r2SCAN+rVV10 predicts that orthorhombic CsHoCoSe$_3$ (Cmcm) has an average phonon frequency of the Cs atoms of 59 cm⁻¹, an average phonon frequency of the Ho atoms of 101 cm⁻¹, an average phonon frequency of the Co atoms of 171 cm⁻¹ and an average phonon frequency of the Se atoms of 141 cm⁻¹.
r2SCAN+rVV10 predicts that monoclinic Ca$_5$MnSe$_6$ (C2/m) has an average phonon frequency of the Ca atoms of 182 cm⁻¹, an average phonon frequency of the Mn atoms of 101 cm⁻¹ and an average phonon frequency of the Se atoms of 130 cm⁻¹.
r2SCAN predicts that triclinic PbBiO(PO$_4$) (P-1) has an average phonon frequency of the Pb atoms of 72 cm⁻¹, an average phonon frequency of the Bi atoms of 107 cm⁻¹, an average phonon frequency of the P atoms of 620 cm⁻¹ and an average phonon frequency of the O atoms of 442 cm⁻¹.
r2SCAN gives orthorhombic La$_2$Rh$_3$Sn$_5$ (Ibam) an average phonon frequency of the La atoms of 94 cm⁻¹, an average phonon frequency of the Rh atoms of 137 cm⁻¹ and an average phonon frequency of the Sn atoms of 129 cm⁻¹.